First-principles data

Formula  Space group  Case  Theory  Remark  Result
La3S4  I-43d  -  revPBE+D3  -  second-order elastic constant C$_{33}$ 137 GPa; second-order elastic constant C$_{44}$ 35.8 GPa; second-order elastic constant C$_{66}$ 35.8 GPa
distorted infinite-layer CaFeO$_{2}$  -  start: r²SCAN  G0W0@r2SCAN  -  r2SCAN+G0W0 band gap 2.17 eV; minimum spin-conserving direct band gap (r2SCAN+G0W0) 2.28 eV; splitting between majority- and minority-spin conduction band minima in r²SCAN-based G0W0 0.00 eV; quasiparticle spin splitting of the VB edge in r²SCAN-based G_0W_0 0.00 eV
Fr$_{2}$NbF$_{6}$  C2/m  -  r2SCAN meta-GGA  -  conduction-band density-of-states effective mass 21 m₀; conduction band effective density of states N$_{c}$ at 300 K 2.5e+21 cm⁻³; energy separation to the next conduction band of the same spin 0.00 eV; energy separation to the opposite-spin conduction band minimum 0.44 eV; hole eff. mass 49 m₀; hole density-of-states effective mass 18 m₀
NbW2Cr  F-43m  -  r2SCAN meta-GGA  -  Drude plasma frequency 6.38 eV; root-mean-square Fermi velocity 6.65 ×10⁵ m/s; ρ$_{0λ}$ product 8.70 ×10⁻¹⁶ Ω m²
CeYbSi$_{2}$O$_{7}$  C2  -  r2SCAN+U  -  electronic DOS at the Fermi energy 0.90 per eV per atom
MgGeP$_{2}$  I$\bar{4}$2d  -  GGA-PBEsol  -  atomic volume 21.9 Å³/atom
Y$_{2}$ScInN$_{4}$  R3m  -  r2SCAN meta-GGA  doubtful  m$_{h}$* (harmonic average over directions) 0.445 m₀
NaGe$_{2}$N$_{3}$  Cmc2$_{1}$  at 600 K  r2SCAN meta-GGA  -  cubic anharmonic force as a percentage of the harmonic force at classical thermal displacements 20; 100 × τ$_{4ph}$⁻¹/τ$_{total}$⁻¹ for heat-carrying modes 13; percent of lattice heat conduction due to interband phonon tunneling 4
Nb$_{2}$PtS$_{4}$Se$_{2}$  P3m1  -  rVV10  -  lowest ω$_{opt}$(Γ) (< 0 if imaginary) 23.46 cm-1
CrGa2Ru4Sc  P4/mmm  -  r2SCAN meta-GGA  -  electric field gradient V$_{zz}$ at Sc -0.32 ×10²¹ V/m²; Sc-site field-gradient asymmetry parameter 0.00; magnitude of e²qQ/h at the Sc site 1.68 MHz; highest pure quadrupole resonance frequency of scandium 0.359 MHz; electric field gradient V$_{zz}$ at Cr -0.09 ×10²¹ V/m²; Cr-site field-gradient asymmetry parameter 0.00
C13H18N2OS  Cc  -  HSE06 hybrid DFT  -  computed direct gap E$_{g}$^dir 4.20 eV; bandgap calculated with spin–orbit coupling (SOC) 4.18 eV
Y$_{3}$ZnGa$_{12}$  P4/mmm  -  r2SCAN meta-GGA  -  width of the hyperbolic frequency range 0.00 eV; average interband dielectric loss factor ε″ over the 800–2500 nm band 73
Hf$_{2}$CrZn  P4/mmm  -  r2SCAN meta-GGA  -  magnitude of e²qQ/h at the Cr site 4.69 MHz; highest pure quadrupole resonance frequency of chromium 2.34 MHz; electric field gradient V$_{zz}$ at Zn 0.37 ×10²¹ V/m²; Zn-site field-gradient asymmetry parameter 0.00; magnitude of e²qQ/h at the Zn site 1.08 MHz; highest pure quadrupole resonance frequency of zinc 0.324 MHz
Ti$_{6}$CoCu  I4/mmm  -  DFT-LDA  doubtful: it includes the strain energy of another functional's geometry  formation enthalpy -0.12 eV per atom
FeB-type HfSi  Pnma  +3.38% shear strain between [010] and [100]  PET-MAD-S 1.6 (machine-learned potential)  -  total energy per atom referenced to zero strain 7.982 meV atom⁻¹; shear component of the stress tensor 4.518 GPa
a-Fe$_{62}$Nb$_{12}$B$_{26}$  -  -  r2SCAN meta-GGA  a learned potential made the glass  density ρ 7.42 g cm⁻³
CaCu(SeO$_{3}$)$_{2}$  C2/c  -  r2SCAN and HSE06  -  optical permittivity ε$_{opt}$ 3.36; ionic dielectric constant 4.01; refractive index 1.83; birefringence 0.226; normal-incidence reflectance below the band gap 0.086; electronic dipole polarizability 14.9 Å³ per formula unit
TiCuCoAl  F$\bar{4}$3m  -  PBEsol+DMFT  -  largest persistent d-electron local moment in the paramagnet 0.332 Bohr magnetons; largest instantaneous d-shell moment m$_{inst}$ 1.617 Bohr magnetons; mass enhancement m*/m 1.344
C$_{17}$H$_{10}$AgF$_{5}$N$_{4}$O$_{2}$  P$\bar{1}$  -  r2SCAN+rVV10  -  Ag 4d electron count per atom (filled states) 9.9; occupied Ag 4d band center relative to the valence band maximum -1.72 eV; C 2p electron count per atom (filled states) 2.5; occupied C 2p band center relative to the valence band maximum -5.74 eV; O 2p electron count per atom (filled states) 4.7; occupied O 2p band center relative to the valence band maximum -3.24 eV
U$_{2}$O$_{2}$IBr  P4mm  -  r2SCAN+rVV10  -  largest sphere-integrated spin magnetic moment 2.31 Bohr magnetons
La$_{4}$N$_{2}$Se$_{3}$  C2/c  electrons  HSE06 + spin-orbit coupling  -  peak relaxation-time-normalized power factor at 300 K 8.4 ×10¹⁰ W/(m K² s); peak relaxation-time-normalized power factor at 600 K 16 ×10¹⁰ W/(m K² s); peak relaxation-time-normalized power factor at 900 K 22 ×10¹⁰ W/(m K² s)
HfMnPt$_{6}$  P4/mmm  -  r2SCAN meta-GGA  -  unscreened Drude plasma frequency ħω_p 4.68 eV; smallest eigenvalue of the unscreened plasma frequency tensor 4.23 eV; solar absorptance α$_{s}$ (opaque) 42 %; visible transmittance T$_{vis}$ at a film thickness of 10 nm 13 %; width of the hyperbolic frequency range 0.00 eV; average interband dielectric loss factor ε″ over the 800–2500 nm band 27
NaCuF$_{3}$  P2$_{1}$/c  (010) face, top layer F, then F and Na, from the bulk band edges  r2SCAN meta-GGA  -  surface EA 5.20 eV
Mn$_{2}$CoGa  Imm2  (101) face, top layer a half-occupied layer of Mn, then Mn and Ga and, on the other side, top layer a half-occupied layer of Mn, then Co  r2SCAN meta-GGA  -  avg. surface energy γ$_{s}$ 1.97 J/m^2; average isotropic surface stress (positive = tensile) 1.7 N/m